r2SCAN predicts that Rb2SbCl3F2 (P-1, no. 2) has a r2SCAN gap without SOC of 3.24 eV.

r2SCAN predicts that Au5GeBi (P4/mmm, no. 123) has a ρλ figure of merit along the worst transport axis of 16.5 ×10⁻¹⁶ Ω m².